[PET-OMat-S+D3(BJ) (machine-learned potential)] LiYNCl in R3m: volume of the conventional unit cell (hexagonal axes) = 189.3 Å³, number of atoms in the cell = 12
[DFT (r2SCAN)] B2 TiRu in Pm-3m: unit cell volume (2 atoms) = 28.93 Å³